Calculated properties

Within r²SCAN, NaMgAlF6 (R3) is found to have a conventional cell volume (hexagonal axes) of 310.0 Å³, a number of formula units Z of 3 and a volume per atom of 11.48 Å³.
GeSi<sub>7</sub> (P-43m, No. 215) was studied in GFN1-xTB (tight binding), where its conventional cell volume (8 atoms) equals 178.3 Å³.
Pd4Pt4Sn (I4/mmm) was studied in SevenNet-l3i5 (machine-learned potential), where its conventional cell volume equals 289.1 Å³, its number of atoms in the cell equals 18 and its volume per atom equals 16.06 Å³.
Within r²SCAN, Mn5FeAl3 (Fmm2) (remark: doubtful: a missing or small moment may come from starting with too little spin, or none) is found to have a conventional cell volume of 404.0 Å³ and a number of atoms in the cell of 36.
Within r²SCAN, YbMg (Pm-3m) is found to have a conventional cell volume (Z = 1) of 57.38 Å³ and a volume per atom of 28.69 Å³.
Within r2SCAN+rVV10, YPtSb (F-43m) is found to have a conventional cell volume (Z = 4) of 282.2 Å³ and a volume per atom of 23.52 Å³.
Sm<sub>6</sub>MoO<sub>12</sub> (R-3, No. 148) was studied in r²SCAN, where its conventional cell volume (hexagonal axes, 57 atoms) equals 825.4 Å³ and its volume per atom equals 14.48 Å³.
ScNi2 (Fd-3m) was studied in r²SCAN, where its conventional cell volume equals 321.1 Å³ and its number of formula units Z equals 8.
ScMgRhSn (F-43m, No. 216) was studied in r²SCAN, where its conventional cell volume (16 atoms) equals 283.8 Å³ and its volume per atom equals 17.74 Å³.
Cd<sub>2</sub>HgZn<sub>3</sub>Se<sub>6</sub> (P3m1, No. 156) was studied in Stillinger-Weber (force field), where its conventional cell volume equals 301.8 Å³ and its number of atoms in the cell equals 12.
ScAl<sub>2</sub> (P6/mmm, No. 191) was studied in GGA-PBEsol, where its conventional cell volume (3 atoms) equals 53.75 Å³ and its volume per atom equals 17.92 Å³.
Cs<sub>2</sub>Cu<sub>2</sub>SSe (Amm2, No. 38) was studied in HSE, where its conventional cell volume equals 433.8 Å³, its number of formula units Z equals 2 and its volume per atom equals 36.15 Å³.
ScCuIn (P6<sub>3</sub>/mmc, No. 194) was studied in HSE, where its conventional cell volume (6 atoms) equals 114.3 Å³.
Hf<sub>2</sub>Ni<sub>9</sub>Be<sub>8</sub> (R-3m, No. 166) was studied in r²SCAN, where its conventional cell volume (hexagonal axes, Z = 3) equals 598.5 Å³ and its volume per atom equals 10.50 Å³.
TaOF<sub>3</sub> (tantalum oxytrifluoride) (Cmcm, No. 63) was studied in r²SCAN, where its conventional cell volume equals 265.4 Å³ and its number of atoms in the cell equals 20.
Within PET-OMat-S (machine-learned potential), GeSc<sub>2</sub>Te<sub>4</sub> (I-4m2, No. 119) is found to have a conventional cell volume of 412.8 Å³ and a number of atoms in the cell of 14.
Within r²SCAN, MoWN<sub>2</sub> (P-6m2, No. 187) is found to have a conventional cell volume of 46.66 Å³ and a number of formula units Z of 1.
Within r²SCAN, LiRh<sub>3</sub>Ga<sub>2</sub> (P-6m2, No. 187) is found to have a conventional cell volume of 81.54 Å³ and a number of formula units Z of 1.
NaMg<sub>2</sub>InTe<sub>4</sub> (Pmn2<sub>1</sub>, No. 31) was studied in r2SCAN+rVV10, where its conventional cell volume equals 568.6 Å³ and its number of atoms in the cell equals 16.
Within PET-OMat-S (machine-learned potential), AuIn<sub>2</sub> (Fm-3m, No. 225) is found to have a conventional cell volume (Z = 4) of 293.6 Å³.
Within HSE, BeHg<sub>4</sub>Te<sub>5</sub> (I-4, No. 82) is found to have a conventional cell volume of 643.0 Å³, a number of atoms in the cell of 20 and a volume per atom of 32.15 Å³.
Within optB86b-vdW, Pd<sub>2</sub>Pb<sub>4</sub>Bi<sub>5</sub> (I4/mmm, No. 139) is found to have a conventional cell volume of 605.4 Å³ and a number of formula units Z of 2.
Within PET-OMat-S (machine-learned potential), LaRhNiP<sub>2</sub> (P4/nmm, No. 129) is found to have a conventional cell volume of 161.3 Å³, a number of formula units Z of 2 and a volume per atom of 16.13 Å³.
CaGeTe2 (P4/mmm) was studied in GGA-PBEsol, where its conventional cell volume equals 114.5 Å³ and its number of atoms in the cell equals 4.